Computed values

We ran r²SCAN+D3(BJ) on rhombohedral Y3InTe6 (R3m) and found that its electron band mass is 0.41 m0.

When monoclinic Zn6S2Te3Se (Cm) is calculated with LDA, the electron band mass is 0.09 m0.

When triclinic InTiF6 (P-1) is calculated with r²SCAN+U, the electron band mass is 3.30 m0.

We ran r2SCAN on orthorhombic LaScO2Se (Cmcm) and found that its electron band mass is 1.30 m0.

When monoclinic Mn5SnO12 (C2/m) is calculated with r²SCAN+U+rVV10, the electron band mass is 1.40 m0.

When orthorhombic La2GaSbO7 (Imma) is calculated with r2SCAN, the electron band mass is 0.38 m0.

We ran BEEF-vdW on an ultrathin sheet of monoclinic ZrTiS4 (P2/m) (2-layer stack) (remark: doubtful) and found that its electron band mass is 0.53 m0.

We ran r²SCAN+rVV10 on triclinic C8H20N2O4 (P-1) and found that its electron band mass is 14.00 m0.

We ran r2SCAN on rhombohedral CsKInBi (R3m) (1.5 GPa) and found that its electron band mass is 0.39 m0.

We ran r²SCAN+rVV10 on diaboleite (Pb2Cu(OH)4Cl2) and found that its electron band mass is 16.00 m0.

When 4H-tin(IV) sulfide (P63mc) is calculated with r²SCAN+D3(BJ), the electron band mass is 0.40 m0.

When monoclinic Tl2ZrBr2Cl4 (C2/m) is calculated with r²SCAN+rVV10, the electron band mass is 2.10 m0.